BaRuIrB$_{2}$ in I$\bar{4}$m2, Ir-193 Moessbauer spectrometry | DFT (r2SCAN) | chemical isomer shift of Ir relative to iridium metal 0.60 mm/s
Ta$_{2}$Co$_{2}$RuIrZn$_{2}$ in P$\bar{4}$m2, Ir-193 Moessbauer spectrometry | DFT (r2SCAN) | chemical isomer shift of Ir relative to iridium metal 1.18 mm/s
SrTiTaIr$_{2}$ in I$\bar{4}$m2, Ir-193 Moessbauer spectrometry | DFT (r2SCAN) | chemical isomer shift of Ir relative to iridium metal 2.83 mm/s
Sc4RuIr2 in R-3m, 193Ir Mössbauer spectrum | DFT (r2SCAN) | chemical isomer shift of Ir relative to iridium metal 2.36 mm/s
CaIrZnSn in C2/m, 193Ir Mössbauer spectrum | DFT (r2SCAN) | chemical isomer shift of Ir relative to iridium metal 0.33 mm/s
MnIrPt14 in Amm2, 193Ir Mössbauer spectrum | DFT (r2SCAN) | chemical isomer shift of Ir relative to iridium metal -0.44 mm/s